Simulation summary

Q: What does phonons alone in r2SCAN, at 300 K give for Nb5Ba2O9 (space group P4/mmm)?
A: The electron MFP at 300 K (r²SCAN, incl. SOC correction if any) is 14.1 nm and the phonon-limited electrical resistivity at 300 K (r2SCAN, including any spin-orbit correction) is 23.87 μΩ-cm.